First-principles data

Compound & System & Theory & Binding energy per unit area between the two layers [J m-2] \\
\hline
ordered In0.5Ga0.5Te & two-dimensional structure, bilayer, 180° twist, Te on top of Te & PET-MAD-S 1.6+D3(BJ) (machine-learned potential) & 0.150 \\